First-principles data

compound, space group, theory, density [g/cm³], energy above competing phases [meV/atom], cohesive energy [eV/atom]
ThCr2Si2-type RbCo2Se2, "I4/mmm, tetragonal", DFT-r2SCAN, 5.46, 55, 3.65